Crystal & Symmetry & Method & Remark & Result & experimental value \\
\hline
SrPtGa6 & P4/mmm & r2SCAN+rVV10 & - & maximum directional plasma frequency ω$_{p}$,max 6.08 eV; plasma frequency anisotropy (ω$_{p}$,max − ω$_{p}$,min) 2.38 eV & - \\
Ge grown at 700 °C and doped with Al to 10^19.95 cm⁻³ & - & HSE (25% exact exchange in Si, 33% in Ge) defect energies in mass action & an upper limit & log10 of the number of compensating elementary charges per cm³ 12 & - \\
orthorhombic ILuO$_{4}$Y$_{2}$ & #36 & HSE & - & computed E$_{g}$ (direct) 5.58 eV; crystal density 6.47 g/cc; formation energy ΔE$_{cp}$ relative to the most competing phases 35 meV per atom & - \\
orthorhombic BiBr$_{3}$ & #63 & HSE06+D3 & - & computed E$_{g}$ (direct) 2.91 eV; crystal density 6.55 g/cc; formation energy ΔE$_{cp}$ relative to the most competing phases 10 meV per atom & BiBr3 (P21/c): density = 5720 kg/m³ (298 K) \\
tetragonal CrO$_{4}$V & #78 & r2SCAN+U & - & magnetic moment 0.5 μB/atom & - \\
cubic ordered Si$_{0.875}$Ge$_{0.125}$ & #215 & GGA-PBEsol & - & isotropic shear modulus μ (Hill approximation) 60.32 GPa; aggregate Young's modulus Y (VRH) 148.1 GPa; highest phonon frequency at q = 0 for the cell used in the calculation 497.8 1/cm; ΔH$_{mix}$ from the Fd$\bar{3}$m end members Ge and Si 5.079 meV per atom; VRH Poisson's ratio 0.228; Vickers hardness predicted by an empirical model 9.108 GPa & - \\
B2 RuAl & Pm-3m & GGA-PBEsol & - & electron-phonon coupling constant λ 0.369; electronic mean free path at T = 300 K 8.803 nm & - \\
CeNi5P3 & Cmcm & r²SCAN & - & largest local moment 0.83 Bohr magnetons; magnitude of the spin polarisation P at the Fermi energy 0.0 % & - \\